First-principles data

With r2SCAN+U shifted to the HSE06 gap, we obtain for RbLiCoO3 in No. 63 a theoretical absorption onset relative to the band gap of 0.31 eV, a direct optical absorption onset E_onset at 10 μm⁻¹ of 2.67 eV, an α_dir(589 nm) of 0.55 per μm and a maximum theoretical PV efficiency for a 0.5-micrometer-thick absorber (direct absorption only) of 18.7 %.
With r2SCAN, we obtain for Pd3Ag3Au2 in No. 47 a 450 nm reflectance of 50 %, a 550 nm reflectance of 56 %, a 633 nm reflectance of 60 % and a 650 nm reflectance of 60 %.
Calculations on BiGaS3 in No. 11 with PET-OMAD-S (machine-learned potential) yield a lowest ω_opt(Γ) (< 0 if imaginary) of 30.76 cm-1.
With r2SCAN, we obtain for YSc2Zn in No. 71 a formation energy of -0.17 eV per atom.